LAK run on rock-salt MgSe [Fm-3m] finished: cell volume = 166.0 Å³, number of formula units Z = 4
DFT (PBE) run on WSiC2 [R3m] finished: cell volume (hexagonal axes, 12 atoms) = 141.1 Å³
r2SCAN meta-GGA run on Cr2Ge2STe3 [R3m] finished: unit-cell volume (hexagonal axes, 24 atoms) = 555.3 Å³
r²SCAN+D3(BJ) run on Ti3Te4S2 [P1] finished: cell volume (9 atoms) = 226.7 Å³
r2SCAN meta-GGA run on cesium potassium phosphide (Cs2KP7) [P1] finished: cell volume (Z = 1) = 337.1 Å³
r2SCAN meta-GGA run on Ba2Sr2Ti2Nb4O13 [Fmm2] finished: conventional cell volume = 1255 Å³, number of atoms in the cell = 92, volume per atom = 13.64 Å³
r2SCAN meta-GGA run on In5Pb3 [P4/mmm] finished: conventional cell volume (8 atoms) = 225.3 Å³
r2SCAN meta-GGA run on cesium palladium arsenide (CsPd2As2) [C2/m] finished: cell volume (10 atoms) = 267.4 Å³, volume per atom = 26.74 Å³
DFT (PBE) run on rutile VO2 finished: unit cell volume (6 atoms) = 59.55 Å³
DFT-LDA run on GeSSe [P3m1] finished: cell volume = 60.38 Å³, number of atoms in the cell = 3, volume per atom = 20.13 Å³
MACE-MPA-0 (machine-learned potential) run on In3Ga2As4Sb [R3m] finished: cell volume V (hexagonal axes) = 860.2 Å³, number of formula units Z = 3
DFT (PBEsol) run on Ta3Mo8 [C2/m] finished: volume of the unit cell = 349.1 Å³, number of formula units Z = 2
r2SCAN meta-GGA run on Ca-Al compound CaAl4 [I4/mmm] finished: volume of the conventional unit cell (10 atoms) = 209.6 Å³
rev-vdW-DF2 run on alpha-BeO finished: cell volume = 27.84 Å³, number of formula units Z = 2
r²SCAN+rVV10 run on δ′-NbN finished: unit cell volume (4 atoms) = 42.39 Å³
PET-OMat-S (machine-learned potential) run on HfZnAl2 [P4/mmm] finished: unit cell volume (Z = 1) = 66.86 Å³
r2SCAN meta-GGA run on BeGeP2 [I-42d] finished: volume of the unit cell = 279.5 Å³, number of atoms in the cell = 16, volume per atom = 17.47 Å³
optB86b-vdW run on layered LiVO2 finished: volume of the conventional unit cell (hexagonal axes, Z = 3) = 103.0 Å³
DFT (PBE) run on nickel oxide (Ni3O2) [R-3m] finished: cell volume V (hexagonal axes, 15 atoms) = 171.9 Å³
r²SCAN+rVV10 run on Au-Cu compound Au2Cu3 [R-3m] finished: conventional cell volume (hexagonal axes) = 219.7 Å³, number of atoms in the cell = 15
SevenNet-l3i5 (machine-learned potential) run on PbB2ZrS3O3 [P1] finished: unit-cell volume (Z = 1) = 177.6 Å³
r²SCAN+rVV10 run on SrAlO(AsO4) [C2/c] finished: unit cell volume = 381.4 Å³, number of formula units Z = 4, volume per atom = 11.92 Å³
revPBE run on t-ZrO2 finished: unit cell volume = 70.66 Å³, number of formula units Z = 2
r²SCAN+rVV10 run on hafnium titanium nitride (HfTi3N2) [Amm2] finished: unit cell volume = 155.7 Å³, number of formula units Z = 2, volume per atom = 12.97 Å³